First-principles data

| Compound | Symmetry | Theory | Remark | Volume of the conventional unit cell (24 atoms) [Å³] |
|---|---|---|---|---|
| TiCo4Ga | F-43m | DFT-LDA | doubtful | 268.2 |